Computed values

Task: estimate the r2SCAN result for HfNbCu2Si4 (#99).
Answer: conventional cell volume 116.0 Å³ and number of formula units Z 1